{"formula": "amorphous Si50K30Ge20 oxide", "xc": "r²SCAN+rVV10", "remark": "a learned potential made the glass; the cells have voids", "mass density [g/cm^3]": 2.63}